First-principles data

With r²SCAN, we obtain for NbP$_{2}$S$_{8}$ (space group P$\bar{4}$n2) (absolute temperature 300 K) a median speed (heat carriers along the worst direction) of 0.97 km/s and a median lifetime (heat carriers along the worst direction) of 30 ps.
With r2SCAN+rVV10, we obtain for In2SbP (space group Cm) an elastic constant (C44) of 32.4 GPa, an elastic constant (C55) of 28.2 GPa, an elastic constant (C66) of 21.3 GPa, an elastic constant (C15) of 2.6 GPa, an elastic constant (C25) of 7.2 GPa and an elastic constant (C35) of -10.5 GPa.
With r²SCAN, we obtain for the 99Ru Mössbauer effect in ScRuIr$_{2}$B (space group P4/mmm) an isomer shift against Ru metal (Ru) of -0.38 mm/s, a quadrupole coupling (Ru) of -0.34 mm/s, a field gradient Vzz (Ru) of -4.33 ×10²¹ V/m² and a field gradient's asymmetry (Ru) of 0.00.
With r²SCAN, we obtain for CeOs$_{4}$B$_{4}$ (space group P4$_{2}$/n) an energy above hull of 0.0 meV/atom, a cohesive energy of 7.27 eV/atom, a density of 13.76 g/cm³ and a formation energy with spin-orbit coupling of -0.457 eV/atom.
Calculations on La$_{3}$Sb$_{2}$P (space group Fddd) with r2SCAN+rVV10 yield a volume of 32.3 Å³/atom.
Calculations on MgInSn$_{2}$ (space group Cmcm) with r²SCAN yield a plasma frequency of 6.21 eV, a rms Fermi velocity of 9.69 ×10⁵ m/s, a resistivity times mean free path of 13.1 ×10⁻¹⁶ Ω m², a lowest plasma frequency of 5.52 eV, a highest plasma frequency of 6.94 eV and a resistivity times mean free path along best axis of 10.9 ×10⁻¹⁶ Ω m².
With r²SCAN, we obtain for the (1 5 1) facet of Ti$_{3}$MoRh (space group Cmcm) a work function of 4.37 eV.
With r2SCAN+rVV10, we obtain for I41/amd LuPO4(110) on C2/c LaNbO4(010) a work of separation of 1.14 J/m², a shortest distance across of 2.14 Å and an interface dipole of 0.99 eV.
With r²SCAN, we obtain for beta-Y$_{2}$Si$_{2}$O$_{7}$ a lowest optical phonon at the zone centre (negative if imaginary) of 111.0 cm⁻¹, a mean electronic relative permittivity of 3.058 and a long-wavelength refractive index (mean over directions) of 1.749. Experiment gives Y2Si2O7 (phase not stated) a refractive index of 1.744 (at 589 nm, greatest principal value).
Calculations on PbAcAg$_{2}$F$_{8}$ (space group P$\bar{1}$) with r²SCAN yield a formation energy of -2.63 eV/atom.
With HSE06 + spin-orbit coupling, we obtain for an In$_{0.5}$Al$_{0.0625}$Ga$_{0.4375}$As/Al$_{0.3125}$Ga$_{0.6875}$As$_{0.625}$Sb$_{0.375}$ heterostructure, strained to InP (001) an electron barrier from the first layer into the second of 0.601 eV, a hole barrier from the first layer into the second of -0.262 eV, a theoretical first layer's gap of 0.742 eV and a theoretical second layer's gap of 1.08 eV.
With r2SCAN+rVV10, we obtain for In$_{3}$AsS$_{3}$ (space group R$\bar{3}$m) a shear modulus of 25 GPa and a Young's modulus of 68 GPa.
Calculations on TbCrTeO$_{6}$ (space group P$\bar{3}$1c) with r2SCAN+U yield a formation energy of -2.41 eV/atom.
Calculations on Zr$_{6}$PtAl$_{2}$ (space group P$\bar{6}$2m) with PET-OMAD-S (machine-learned potential) yield a lowest optical phonon at the zone centre (negative if imaginary) of 59.57 cm⁻¹.
With HSE06, we obtain for the (0 1 0) facet of K$_{2}$CdO$_{2}$ (space group Pbcn) (12.3 Å thick film) a surface electron affinity of 1.96 eV.
With HSE06, we obtain for Pd vacancy in Nb2Pd3Se8 (space group Pbam) (site 2a at 0 0 0) (remark: further charges may be stable) a transition level above valence band (-1/-2) of 0.89 eV and a transition level below conduction band (-1/-2) of 0.11 eV.
Calculations on TaV$_{2}$O$_{6}$ (space group Amm2) with r2SCAN+U yield an elastic constant (C11) of 414 GPa, an elastic constant (C12) of 155 GPa, an elastic constant (C13) of 147 GPa, an elastic constant (C22) of 465 GPa, an elastic constant (C23) of 51.5 GPa and an elastic constant (C33) of 368 GPa.
With r2SCAN+U, we obtain for Na$_{2}$CaFeCl$_{6}$ (space group P1) an electron effective mass of 21.00 m_e.
With r²SCAN, we obtain for Mg$_{5}$Pt$_{6}$Ge (space group Cmmm) a theoretical band gap with spin-orbit coupling of 0.00 eV.
Calculations on K$_{2}$Cu$_{2}$MnCl$_{6}$ (space group C2/m) with r2SCAN+U+rVV10 yield a distance to the next valence band of its spin of 0.01 eV.
With r²SCAN, we obtain for Ca2EuV2O8 (space group R-3m) a mean Bader charge (Ca) of 1.64 e, a mean Bader charge (Eu) of 1.77 e, a mean Bader charge (V) of 2.22 e and a mean Bader charge (O) of -1.19 e.
With r²SCAN, we obtain for YInS$_{3}$ (space group Pnma) a magnetic moment of 0.00 μB/atom.
With r²SCAN, we obtain for Zn$_{4}$MnSe$_{4}$S (space group Imm2) a distance to the next valence band of its spin of 0.01 eV.
With r2SCAN+rVV10, we obtain for AgOs2O2Br6 (space group Cm) an exfoliation energy of 17.7 meV/Å², an exfoliation energy of 65 meV/atom, a layer states at Fermi level of 0.60 per eV per atom, a layer work function of 6.09 eV and a layer thickness between outermost nuclei of 3.53 Å.